We ran r2SCAN on Al16GeAs15 (I-43m, #217) and found that its total magnetic moment per formula unit is 0.00 μB. We ran r2SCAN on InVTi (I4mm, #107) (remark: another spin order may be lower) and found that its magnetic moment is 1.79 μB per formula unit. We ran r²SCANh on Hf7AlSr8N16 (C2/m, #12) and found that its total spin moment per formula unit is 0.00 μB. We ran r²SCAN+rVV10 on Co5SiP2 (P1, #1) (remark: the magnetic order is undecided) and found that its total magnetic moment per formula unit is 0.45 μB.